Simulation summary

According to PBEsol, Al1 Hf1 Ir1 Ru1 in F4̄3m, cubic has a unit cell volume (16 atoms) of 240.5 Å³ and a volume per atom of 15.03 Å³. At the r2SCAN level, Ir2 Y2 Zn1 in Immm, orthorhombic shows a unit cell volume (Z = 2) of 199.3 Å³. According to AM05, ordered SrSe₀.₈Te₀.₂ in Immm, orthorhombic has a unit cell volume (20 atoms) of 629.5 Å³. At the r2SCAN+rVV10 level, Ir1 O5 Ru1 in P2₁/c, monoclinic shows a unit cell volume (Z = 4) of 293.2 Å³. According to PET-OMat-S (machine-learned potential), ordered In₀.₂Al₀.₈P₀.₆As₀.₄ in Cm, monoclinic has a unit cell volume of 456.6 Å³, a number of atoms in the cell of 20 and a volume per atom of 22.83 Å³. According to r2SCAN, WN2 in P-6m2 has a unit cell volume of 28.65 Å³ and a number of atoms in the cell of 3. According to BEEF-vdW, Ge1 O4 Sr2 in I4/mmm, tetragonal has a unit cell volume of 190.4 Å³ and a number of formula units Z of 2. According to PBE, Cd1 O4 Zn3 in Amm2, orthorhombic has a unit cell volume of 213.9 Å³, a number of formula units Z of 2 and a volume per atom of 13.37 Å³. At the PBEsol level, Co1 Ta2 in I4/mcm, tetragonal shows a unit cell volume of 180.7 Å³ and a number of formula units Z of 4. According to PBEsol, C1 Cu1 Ta1 Ti1 in R3m, rhombohedral has a unit cell volume (hexagonal axes) of 157.6 Å³ and a number of formula units Z of 3. At the PET-OMat-S+D3(BJ) (machine-learned potential) level, cubic Na₃PS₄ shows a unit cell volume (16 atoms) of 322.2 Å³ and a volume per atom of 20.14 Å³. According to PBEsol, C1 O2 in Ima2, orthorhombic has a unit cell volume (Z = 8) of 222.0 Å³ and a volume per atom of 9.248 Å³. At the r2SCAN level, Ge1 Hf5 Sn2 Zr1 in Amm2, orthorhombic shows a unit cell volume (18 atoms) of 381.9 Å³. At the PET-OMat-S (machine-learned potential) level, NiO in R-3m shows a unit cell volume (hexagonal axes) of 56.57 Å³, a number of formula units Z of 3 and a volume per atom of 9.429 Å³. According to PBE, Al1 I1 Se1 in Pmn2₁, orthorhombic has a unit cell volume of 218.5 Å³, a number of formula units Z of 2 and a volume per atom of 36.41 Å³. At the rigid-ion Morse (force field) level, ordered Zr₀.₅Ti₀.₅O₂ in R3̄m, rhombohedral shows a unit cell volume (hexagonal axes) of 189.4 Å³ and a number of atoms in the cell of 18. According to r2SCAN+rVV10, Al1 Ca1 In1 S4 in Cmcm, orthorhombic has a unit cell volume (28 atoms) of 668.4 Å³. According to r2SCAN+rVV10, Li1 O12 P4 Y1 in C2/c, monoclinic has a unit cell volume (Z = 4) of 879.1 Å³. According to r2SCAN+U, LiMnF4 in P-1 has a unit cell volume (18 atoms) of 294.1 Å³. According to SevenNet-0 (machine-learned potential), Ba3ZrSn2O9 in Cmmm has a unit cell volume (30 atoms) of 448.0 Å³. According to r2SCAN+U, Fe4O5 in I4/m has a unit cell volume of 184.9 Å³ and a number of atoms in the cell of 18. At the r2SCAN level, Ba1 Bi2 Pd1 in Cmcm, orthorhombic shows a unit cell volume (Z = 4) of 498.5 Å³. At the r2SCAN level, Hf1 Mg4 O8 Ti1 in C2/m, monoclinic shows a unit cell volume of 313.8 Å³ and a number of formula units Z of 2. According to HISS+SOC, Hf2CoZnGe2 in P3m1 has a unit cell volume of 94.54 Å³ and a number of atoms in the cell of 6.